Within HSE06+BSE, CsKBr2 in R-3m is found to have a binding energy of the lowest direct exciton of 0.880 eV, an energy of the lowest bright exciton of 4.520 eV and a refractive index at 589 nm with excitons of 1.802. Substitutional P on the O site in hafnium-oxygen glass (33.3 at.% Hf and 66.7 at.% O) (site average) was studied in r2SCAN meta-GGA (remark: the same calculation in HSE06 failed its lab check; a learned potential made the glass), where its transition level above valence band (+1/0) equals 3.21 eV, its transition level above valence band (0/-1) equals 2.20 eV and its transition level above valence band (+1/-1) equals 2.71 eV. Ba6SrZr(BO3)6 (11-20) in R-3, rhombohedral (terminated by half a plane of Ba2O2, with Ba beneath, from the bulk band edges) was studied in r2SCAN meta-GGA, where its surface electron affinity equals -0.80 eV. Within r2SCAN meta-GGA, Ba6Ag2O in P21/c, monoclinic is found to have an electrons per atom (filled shells, Ba 5p) of 6.0, a band centre from the Fermi level (filled shells, Ba 5p) of -14.52 eV, an electrons per atom (filled shells, Ag 4d) of 9.9, a band centre from the Fermi level (filled shells, Ag 4d) of -4.89 eV, an electrons per atom (filled shells, O 2p) of 5.4 and a band centre from the Fermi level (filled shells, O 2p) of -3.91 eV.